Fe3IrPt4 (space group Pmma, orthorhombic) | r²SCAN | unit cell volume (16 atoms) 226.4 Å³
Si2CGe (space group P3m1, trigonal) | PET-OMat-S (machine-learned potential) | unit cell volume (8 atoms) 126.3 Å³
TaRe3S4Te4 (space group Pm) | r²SCAN+D3(BJ) | unit cell volume (12 atoms) 261.7 Å³
CaZn2Se3 (space group P3m1) | PBEsol | unit cell volume 154.6 Å³ | number of formula units Z 1 | volume per atom 25.76 Å³
Fe3Ni (space group Cmmm, orthorhombic) | r²SCAN | unit cell volume 91.64 Å³ | number of atoms in the cell 8
TiNb2N3 (space group P-3m1, trigonal) | PBEsol | unit cell volume (6 atoms) 60.46 Å³
Si3Ge5 (space group P-43m, cubic) | PET-OMat-S (machine-learned potential) | unit cell volume 179.1 Å³ | number of atoms in the cell 8 | volume per atom 22.39 Å³
Ag2Ni (space group P-3m1) | PBEsol | unit cell volume 43.69 Å³ | number of formula units Z 1 | volume per atom 14.56 Å³
bcc Fe (space group Im-3m) | EAM (force field) | unit cell volume 23.54 Å³ | number of atoms in the cell 2 | volume per atom 11.77 Å³
KHC4O4Cl2 (space group P1, triclinic) | r²SCAN | unit cell volume 351.6 Å³ | number of formula units Z 2
TiRe3S5Te3 (space group P3m1, trigonal) | rVV10 | unit cell volume 256.7 Å³ | number of atoms in the cell 12
MgCu2Ag (space group P3, trigonal) | r²SCAN | unit cell volume 1071 Å³ | number of formula units Z 18
AlHf2VO8 (space group I-4, tetragonal) | PBE | unit cell volume 249.9 Å³ | number of atoms in the cell 24
BaTeS3 (space group Pnma, orthorhombic) | r²SCAN | unit cell volume (Z = 4) 581.8 Å³ | volume per atom 29.09 Å³
Co2TiSi (space group Fm-3m, cubic) | r²SCANh | unit cell volume (Z = 4) 186.4 Å³
SnZnS2 (space group R3m, rhombohedral) | rev-vdW-DF2 | unit cell volume (hexagonal axes, Z = 3) 295.6 Å³